## La2Zn3Ge4 (space group Cmce)
r²SCAN results
nearest-neighbour bond length d(Zn–Ge): 2.52 Å
nearest-neighbour bond length d(La–Ge): 3.13 Å

## Ni5CuZn2 (space group Pbam)
r²SCAN results
net magnetic moment μ: 0.27 μB per atom

## BaSiO3 (space group P212121), +2.4% biaxial strain in the (001) plane
r²SCAN results
calculated band gap: 5.23 eV

## MgCoP2O7 (space group P-1)
r2SCAN+U results
energy separation to the next valence band of the same spin: 0.00 eV